Simulation summary

monoclinic Mg7In2Al2 (C2/m) by r2SCAN -> main component V_zz of the EFG tensor at In 6.29 ×10²¹ V/m², (V_xx − V_yy)/V_zz at the In site 0.24, absolute value of eQV_zz/h at the indium nucleus 117 MHz, In NQR frequency ν_NQR (highest line) 19.5 MHz, main component V_zz of the EFG tensor at Al 1.24 ×10²¹ V/m², (V_xx − V_yy)/V_zz at the Al site 0.10
tetragonal Ba2PdAu (P4/mmm) by r2SCAN -> main component V_zz of the EFG tensor at Ba 1.27 ×10²¹ V/m², (V_xx − V_yy)/V_zz at the Ba site 0.09, absolute value of eQV_zz/h at the barium nucleus 7.25 MHz, Ba NQR frequency ν_NQR (highest line) 3.63 MHz, main component V_zz of the EFG tensor at Pd -0.55 ×10²¹ V/m², (V_xx − V_yy)/V_zz at the Pd site 0.00
monoclinic K2PdH2F8 (P2_1/c) by r2SCAN -> main component V_zz of the EFG tensor at K -1.18 ×10²¹ V/m², (V_xx − V_yy)/V_zz at the K site 0.37, absolute value of eQV_zz/h at the potassium nucleus 1.72 MHz, K NQR frequency ν_NQR (highest line) 0.880 MHz, main component V_zz of the EFG tensor at H 3.19 ×10²¹ V/m², (V_xx − V_yy)/V_zz at the H site 0.02
calcium ferrite-type NaRh2O4 by r2SCAN -> main component V_zz of the EFG tensor at Na -0.21 ×10²¹ V/m², (V_xx − V_yy)/V_zz at the Na site 0.70, absolute value of eQV_zz/h at the sodium nucleus 0.521 MHz, Na NQR frequency ν_NQR (highest line) 0.281 MHz